{"compound": "Rh6SnSb", "space_group": "Fm-3m", "method": "r2SCAN", "DOS at EF [per eV per atom]": 0.81}
{"compound": "monoclinic Sr₈Au₂Zn", "space_group": "C2/m", "method": "r2SCAN", "atomic volume [Å^3/atom]": 39.0}
{"compound": "monoclinic CdSbP", "space_group": "C2", "method": "r²SCAN+rVV10 and r²SCAN", "remark": "signs depend on the cell's orientation", "piezoelectric coefficient e14 [C/m2]": -0.01, "piezoelectric coefficient e16 [C/m2]": -0.05, "piezoelectric coefficient e21 [C/m2]": -0.31, "piezoelectric coefficient e22 [C/m2]": 0.05, "piezoelectric coefficient e23 [C/m2]": -0.55, "piezoelectric coefficient e25 [C/m2]": 0.31}
{"compound": "Ti2PtAl3", "space_group": "Cmmm", "method": "r2SCAN", "formation energy per atom [eV atom⁻¹]": -0.72}
{"compound": "hexagonal Ca₂Mn₁₂As₇", "space_group": "P-6", "method": "r2SCAN", "minimum Mn–As interatomic distance [Å]": 2.48, "minimum Ca–As interatomic distance [Å]": 3.04}
{"compound": "La2PdTe3", "space_group": "Pnma", "method": "HSE06", "computed band gap [eV]": 0.67}
{"compound": "monoclinic Mg₂Ag₈Au", "space_group": "C2/m", "method": "r2SCAN", "reflectivity (450 nm) [%]": 62, "reflectivity (550 nm) [%]": 88, "reflectivity (633 nm) [%]": 92, "reflectivity (650 nm) [%]": 92}
{"compound": "schafarzikite-type NiSb₂O₄", "method": "r²SCAN+U+rVV10", "highest magnetic moment on any atom [μ_B]": 1.70, "saturation magnetisation μ_0M_s [T]": 0.00, "energy by which FM order is favored over the best competing order [meV per magnetic atom]": -7}